Compound; Symmetry; Theory; Result
In2NiPt3La2; P3m1, no. 156; r2SCAN; conventional cell volume (8 atoms) 174.2 Å³
CsNO2; Cm; PBEsol+D3(BJ); "conventional cell volume 176.9 Å³; number of atoms in the cell 8"
In6Sr4O12Te; I-43m, no. 217; r2SCAN; "conventional cell volume 1075 Å³; number of atoms in the cell 46"
C8H10N4O2; P21/c, no. 14; r²SCAN+rVV10; "conventional cell volume 404.2 Å³; number of atoms in the cell 48; volume per atom 8.420 Å³"
In2La2BaSe7; Pbam, no. 55; BEEF-vdW; conventional cell volume (Z = 2) 694.6 Å³
ZnSiO3; Ibam; PBEsol; conventional cell volume (40 atoms) 559.8 Å³
Mg6HgSe3Te4; R3m; PET-MAD-S 1.6 (machine-learned potential); conventional cell volume (hexagonal axes, Z = 3) 1292 Å³
Fe2ZrYCGe2; Cm, no. 8; PBEsol; conventional cell volume (14 atoms) 206.3 Å³
BaPtNiAs2; I-4m2; AM05; "conventional cell volume (10 atoms) 206.9 Å³; volume per atom 20.69 Å³"
SnP2S6; P312; HSE06+D3; conventional cell volume (9 atoms) 195.8 Å³
ZnCd2S2Se; Imm2, no. 44; r2SCAN; "conventional cell volume 293.1 Å³; number of formula units Z 2"
WErB4; P6/mmm, no. 191; r2SCAN; "conventional cell volume 59.10 Å³; number of atoms in the cell 6"